Computed values

With r²SCAN+U, we obtain for inverse spinel copper ferrite in Imma, No. 74 a total magnetization of 0.00 μB per formula unit.
Calculations on Sr2CoO2Br2 in I4/mmm with PBE+D3(BJ) (remark: other calculations of this phase find no net moment) yield a magnetic moment of 2.35 μB per formula unit.
With r²SCAN+U, we obtain for cobalt manganese oxide (Co₂MnO₃) in Cmc2₁, No. 36 a net magnetic moment of 0.00 μB/formula unit.
With r2SCAN, we obtain for the Cr-Zn-Al compound CrZn₂Al₈ in C2/m, No. 12 a total magnetization of 2.68 μB per formula unit.
With r2SCAN, we obtain for Tl2Cd3(CN2)4 in C2/m a total magnetization of 0.00 μB per formula unit.
Calculations on barium iron osmium oxide (Ba₂FeOsO₆) in C2/m, No. 12 with r²SCAN+U yield a magnetic moment per formula unit of 0.00 μB.
Calculations on hafnium titanium ruthenium oxide (Hf₂TiRuO₈) in C2/m, No. 12 with HSE06 (remark: another spin order may be lower) yield a net magnetic moment of 2.00 μB/formula unit.
With TASK, we obtain for gadolinium niobate in P2/c, No. 13 (remark: other calculations of this phase find no net moment) a net moment per formula unit of 7.00 μB.
With LAK, we obtain for NiSnF6 in R-3 (remark: other calculations of this phase find no net moment) a total magnetization of 2.0 μB per formula unit.
Calculations on the Ti-Nb-Cu compound Ti₄NbCu₃ in P4/mmm, No. 123 with PBEsol+SOC (remark: another spin order may be lower) yield a net moment per formula unit of 2.05 μB.
Calculations on CsInNpCl6 in P312 with r²SCAN+U yield a net magnetic moment of 3.00 μB per formula unit.
With optB88-vdW, we obtain for AlB2-type chromium diboride (remark: in its own antiferromagnetic order) a total spin moment per formula unit of 0.00 μB.
Calculations on nickel iron selenide (Ni₂FeSe₄) in C2/m, No. 12 with r2SCAN yield a total magnetic moment per formula unit of 1.76 μ_B.
Calculations on the Mn-Fe-Ga-Sn compound Mn₄Fe₂GaSn in Pmmm, No. 47 with r²SCAN-L (remark: another spin order may be lower) yield a total magnetic moment of 12.53 μB/formula unit.
Calculations on TlSe2 in I4/mcm with r2SCAN yield a magnetic moment of 0.00 μB per formula unit.
Calculations on yttrium magnesium sulfide (Y₂Mg₆S₉) in P-31m, No. 162 with HSE06 yield a total magnetic moment per formula unit of 0.00 μB.
Calculations on Be₂GaSi₂N₅ in C222₁, No. 20 with r2SCAN yield a magnetic moment of 0.00 μB per formula unit.
Calculations on paraelectric antimony sulfoiodide in Pnma, No. 62 with rev-vdW-DF2 yield a net magnetic moment of 0.00 μB/formula unit.
Calculations on the V-Mn-Al compound V₆MnAl in Amm2, No. 38 with r2SCAN yield a total spin moment of 0.21 μB per formula unit.
With r2SCAN, we obtain for sodium calcium chloride (Na₃Ca₂Cl₇) in Cmc2₁, No. 36 a magnetic moment per formula unit of 0.00 μB.
With r²SCAN+U, we obtain for lithium iron indium oxide (Li₃Fe₂InO₆) in C2/m, No. 12 a total magnetic moment of 0.00 μB per formula unit.
With HSE06, we obtain for inverse perovskite lithium barium fluoride a net magnetic moment of 0.00 μB/formula unit.
With r2SCAN, we obtain for nickel copper antimonide (Ni₅CuSb₂) in I4/mmm, No. 139 a total magnetic moment per formula unit of 1.17 μB.
With r²SCAN+U, we obtain for barium iron oxide (BaFe₄O₇) in P6₃/m, No. 176 a magnetic moment of 0.00 μB/formula unit.
Calculations on rubidium copper silicide (RbCu₂Si) in R-3m, No. 166 with PBEsol yield a total magnetic moment per formula unit of 0.00 μ_B.
Calculations on cobalt oxyfluoride in Pmmn, No. 59 with r²SCAN+U+rVV10 yield a net magnetic moment of 0.00 μB/formula unit.
With r2SCAN, we obtain for cubic cobalt(II) oxide in Fm-3m, No. 225 (remark: other calculations of this phase find no net moment) a magnetic moment of 3.0 μB/formula unit.
With r²SCAN+rVV10, we obtain for barium lutetium hafnium sulfide (BaLu₂Hf₄S₁₂) in P-3, No. 147 a total magnetic moment of 0.00 μB per formula unit.
With r²SCAN+D4, we obtain for rhombohedral bismuth(III) selenide a total magnetic moment of 0.00 μB/formula unit.
Calculations on indium vanadium oxide (InV₃O₉) in P2₁/m, No. 11 with r²SCAN+U yield a magnetic moment of 0.00 μB/formula unit.
Calculations on WCoGe in P-62m with HSE06 (remark: another spin order may be lower) yield a total magnetic moment per formula unit of 1.53 μB.
Calculations on cesium potassium yttrium chloride (Cs₂KYCl₆) in Fm-3m, No. 225 with r²SCAN+rVV10 yield a net magnetic moment of 0.00 μB per formula unit.